- Al3PtY3Si2 [No. 189]: r2SCAN unit cell volume 173.8 Å³, number of formula units Z 1
- CrInF3 [No. 123]: r²SCAN+U cell volume (5 atoms) 76.00 Å³, volume per atom 15.20 Å³
- RhNi6Co5 [No. 65]: r2SCAN volume of the conventional unit cell 263.3 Å³, number of formula units Z 2
- ZrSc2Cs3Te6 [No. 12]: r²SCAN+rVV10 unit-cell volume (Z = 2) 839.0 Å³
- cubic double perovskite TaGaSr2O6: PET-OMat-S (machine-learned potential) cell volume (Z = 4) 508.8 Å³
- Hf5Bi2S13 [No. 10]: r²SCAN+rVV10 volume of the unit cell (Z = 1) 478.8 Å³
- CaLiRbI4 [No. 11]: r²SCAN+rVV10 unit cell volume (Z = 2) 537.2 Å³
- Lu3Ni3Ga8 [Immm]: r2SCAN unit cell volume (28 atoms) 456.1 Å³
- WSSe [No. 160]: PBE+D3(BJ) unit cell volume (hexagonal axes) 166.6 Å³, number of atoms in the cell 9
- Cd3Se2Te [No. 44]: SevenNet-0 (machine-learned potential) cell volume (12 atoms) 383.6 Å³
- BiSbSe3 [No. 10]: optB88-vdW cell volume 294.3 Å³, number of formula units Z 2
- FeZrP [No. 62]: MACE-MPA-0 (machine-learned potential) conventional cell volume 167.2 Å³, number of formula units Z 4